According to DFT-r2SCAN, CeTmS3 (P21/m) has a net magnetic moment excluding Tm 4f moments of 1 μB per formula unit and a magnetisation without the thulium 4f contribution of 0.10 T.